Q: What does DD-RSH-CAM give for interstitial Sb in SbO2F [Cc]?
A: The transition level above valence band (+5/+3) is 2.08 eV, the transition level below conduction band (+5/+3) is 2.86 eV and the transition level above valence band (+3/+1) is 3.77 eV.

Q: What does DD-RSH-CAM give for sulfur at the phosphorus position in InSiP3 [Pnma] (4c lattice site at (0.13, 0.25, 0.1) in reduced coordinates)?
A: The transition level above valence band (+1/0) is 0.45 eV and the transition level below conduction band (+1/0) is 0.01 eV.

Q: What does DD-RSH-CAM give for a barium-site vacancy in Ba3InSe4Br [I4/mcm] (8h site at (0.15, 0.65, 0)) (remark: further charges may be stable)?
A: The transition level above valence band (+2/0) is 1.05 eV, the transition level below conduction band (+2/0) is 2.67 eV, the transition level above valence band (0/-2) is 1.31 eV and the transition level below conduction band (0/-2) is 2.41 eV.

Q: What does r2SCAN with HSE06 band edges give for Ga vacancy in chalcopyrite AgGaSe2 [I-42d]?
A: The transition level above valence band (-2/-3) is 1.22 eV and the transition level below conduction band (-2/-3) is 0.18 eV.

Q: What does HSE06 give for a tellurium-site vacancy in Cd4Te3Se [R3m] (Wyckoff position 3a (0, 0, 0.94))?
A: The transition level above valence band (+2/0) is 0.86 eV and the transition level below conduction band (+2/0) is 0.33 eV.

Task: estimate the HSE06 result for chlorine at the sulfur position in Ca(SCN)2 [C2/c].
Answer: transition level above valence band (+1/-1) 1.59 eV and transition level below conduction band (+1/-1) 3.01 eV

Q: What does HSE06 give for chlorine at the oxygen position in BaZrO3 [R-3c] (remark: further charges may be stable)?
A: The transition level above valence band (+1/0) is 4.70 eV and the transition level below conduction band (+1/0) is 0.00 eV.

Q: What does HSE06 give for promethium at the bismuth position in Bi3GaS6 [Cmc2_1] (site 8b, x/a = 0.19, y/b = 0.4, z/c = 0.07) (remark: further charges may be stable; 4f levels left out)?
A: The transition level above valence band (+3/+2) is 0.38 eV, the transition level below conduction band (+3/+2) is 1.76 eV, the transition level above valence band (+2/0) is 0.84 eV and the transition level below conduction band (+2/0) is 1.31 eV.

Task: estimate the DD-RSH-CAM result for N vacancy in Ga2AlN3 [Imm2] (site 4d at 0 0.16 0.76).
Answer: transition level above valence band (0/-1) 4.07 eV and transition level below conduction band (0/-1) 0.25 eV

Q: What does DD-RSH-CAM give for silicon at the aluminum position in GaAl3Sb4 [P-43m]?
A: The transition level above valence band (+1/0) is 1.22 eV and the transition level below conduction band (+1/0) is 0.01 eV.

Task: estimate the PBE0 result for C on Al's site next to Cl on O's site in α-Al2O3 [R-3c] (remark: C_Al–Cl_O(-2) can rearrange into a lower defect; C_Al–Cl_O(-2) has rearranged away from the named sites; C_Al–Cl_O(-3) has rearranged away from the named sites; C_Al–Cl_O can rearrange into a lower defect).
Answer: transition level above valence band (-2/-3) 6.76 eV

Task: estimate the r2SCAN with HSE06 band edges result for a molybdenum-site vacancy in Mg2Mo3O8 [P6_3mc].
Answer: transition level above valence band (+2/+1) 0.71 eV, transition level below conduction band (+2/+1) 2.27 eV, transition level above valence band (+1/0) 1.14 eV, transition level below conduction band (+1/0) 1.84 eV, transition level above valence band (0/-1) 1.72 eV and transition level below conduction band (0/-1) 1.26 eV

Task: estimate the PBE0 result for a vacancy of O next to interstitial H in HfO2 [Pca21].
Answer: transition level above valence band (-1/-3) 5.92 eV

Task: estimate the DD-RSH-CAM result for a nitrogen-site vacancy in Li4Ca2MgSi2N6 [C2/m] (Wyckoff position 8j (0.18, 0.14, 0.25)) (remark: further charges may be stable).
Answer: transition level above valence band (+3/+2) 0.99 eV, transition level below conduction band (+3/+2) 4.55 eV, transition level above valence band (+2/+1) 1.50 eV, transition level below conduction band (+2/+1) 4.04 eV, transition level above valence band (+1/0) 4.28 eV and transition level below conduction band (+1/0) 1.27 eV

Task: estimate the HSE06 result for hydrogen in an interstitial position in AgMg2AlTe4 [I-42m].
Answer: transition level above valence band (+1/-1) 1.21 eV and transition level below conduction band (+1/-1) 1.47 eV

Task: estimate the HSE06 result for K on Ba's site in Ba2GeO4 [P21/c] (site 4e at 0.32 0.66 0.58).
Answer: transition level above valence band (+1/0) 0.62 eV, transition level below conduction band (+1/0) 5.21 eV, transition level above valence band (0/-1) 0.88 eV and transition level below conduction band (0/-1) 4.94 eV